Calculated properties

Task: estimate the GGA-PBE result for K3PS2Se2 [Fmm2, no. 42].
Answer: unit cell volume (32 atoms) 982.3 Å³

Q: What does GGA-PBEsol give for Cs3KAu2P2 [Pm]?
A: The unit cell volume is 256.5 Å³, the number of formula units Z is 1 and the volume per atom is 32.06 Å³.